Simulation summary

1. hexagonal close-packed zinc: LDA stiffness matrix element C66 73.1 GPa [measured: C66 63.6 GPa (hcp, 295 K)]
2. Lu3H3I2ClBr3 (Cm, #8): rVV10 formation energy -1.59 eV/atom
3. Ag2Au6Sb (C2/m, #12): r2SCAN formation energy 0.05 eV/atom
4. Zr3GeN (Cmcm): HSE06 near-Fermi-level density of states (DOS, window half-width ≈ 0.2 eV) 0.364 states/eV per atom, Hill shear modulus 102.9 GPa, Young's modulus E in the Hill approximation 257.2 GPa, Hill-averaged Poisson ratio 0.250, longitudinal wave velocity of the polycrystalline aggregate 6.559 km s⁻¹, aggregate shear-wave velocity VS 3.789 km s⁻¹
5. Zr4PdAg (Cmmm): r2SCAN Zr 4d partial density of states at the Fermi level per eV per Zr atom 0.42, Pd 4d partial density of states at the Fermi level per eV per Pd atom 0.19, Ag 4d partial density of states at the Fermi level per eV per Ag atom 0.024
6. ScNb2Pd (Pmma): r2SCAN D_calc 7.80 g/cm^3, E_hull (compound itself excluded from the hull) 9 meV/atom, crystal binding energy relative to isolated atoms 5.69 eV/atom, density of states at the Fermi level 0.98 per eV per atom
7. Sr2ZnSbAs (Cmc2_1, #36): r2SCAN+rVV10 and r2SCAN peak electromechanical coupling k² of the shear thickness mode 1.6 %, highest transverse thin-film piezoelectric coefficient e31,f 0.43 C/m2, largest piezoelectric energy harvesting (PEH) figure of merit 1.2 GPa
8. Ag2Zn8Al (C2/m, #12): r2SCAN maximum ρλ over the transport axes 13.2 ×10⁻¹⁶ Ω m²
9. bismuth sulfide (P-3c1, #165): r2SCAN+rVV10 magnetization M 0.00 Bohr magnetons per atom
10. LaY4S6 (Cmcm, #63): r2SCAN mean atomic volume 22.8 Å³ per atom
11. Mg2AgGa (P4/mmm): r2SCAN mean atomic volume 18.3 Å³ per atom
12. Pd2Cu3 (P4/mmm): r2SCAN imaginary part of the dielectric constant due to interband transitions at 0.5 eV 27, imaginary part of the dielectric constant due to interband transitions at 0.75 eV 34, imaginary part of the dielectric constant due to interband transitions at 1 eV 37, imaginary part of the dielectric constant due to interband transitions at 1.25 eV 31, imaginary part of the dielectric constant due to interband transitions at 1.5 eV 27, imaginary part of the dielectric constant due to interband transitions at 2 eV 17
13. Rb2LiPO4 (Cmc21): r2SCAN formation energy -2.46 eV/atom
14. Ca2Mg6Sn3 (P-62m, #189), recoil-free γ-ray resonance absorption by tin-119: r2SCAN isomeric shift of Sn referred to CaSnO3 or SnO2 1.91 mm/s, Sn Mössbauer ΔEQ -0.56 mm/s, EFG Vzz (Sn) 6.35 ×10²¹ V/m², asymmetry parameter η of the Sn EFG tensor 0.59
15. delafossite copper aluminum oxide (R-3m, #166): LDA lowest q = 0 optical phonon frequency ν_opt (minus sign if imaginary) 149.9 cm^-1
16. MnPt2Co (I4/mmm, #139): PBEsol (remark: not the ground state) formation energy -0.17 eV/atom